Calculations on ZrCoGa2 (I4mm) with r2SCAN yield a mean atoms-in-molecules (AIM) basin volume for Zr of 14.0 Å3, a mean atoms-in-molecules (AIM) basin volume for Co of 14.8 Å3 and a mean atoms-in-molecules (AIM) basin volume for Ga of 15.9 Å3. With r2SCAN, we obtain for CaLaAuIn (F-43m) an atomic volume of 27.6 Å3/atom.